{"formula": "PbIBr", "sg": "Pnma", "case": "Se_Br", "xc": "r²SCAN+rVV10 with HSE06 band edges", "(+/3+) charge transition level above the VBM [eV]": 0.62, "(+/3+) charge transition level below the CBM [eV]": 2.64, "(-/+) charge transition level above the VBM [eV]": 0.86, "(-/+) charge transition level below the CBM [eV]": 2.40}
{"formula": "CsTa3O6(SeO3)2", "sg": "P-3m1", "case": "O vacancy, site 6i at 0.49 0.51 0.82", "xc": "r²SCAN with HSE06 band edges", "remark": "further charges may be stable", "(0/2+) charge transition level above the VBM [eV]": 2.58, "(0/2+) charge transition level below the CBM [eV]": 1.57}
{"formula": "BiPS4", "sg": "Ibca", "case": "F_S, 16f site at (0.1, 0.11, 0.5)", "xc": "HSE06 hybrid DFT", "remark": "further charges may be stable", "(-/+) charge transition level above the VBM [eV]": 2.19, "(-/+) charge transition level below the CBM [eV]": 0.10}
{"formula": "InSbSe", "sg": "Cm", "case": "Br_Se, 2a (0.89, 0, 0.22)", "xc": "DD-RSH-CAM", "(-/+) charge transition level above the VBM [eV]": 1.57, "(-/+) charge transition level below the CBM [eV]": 0.20}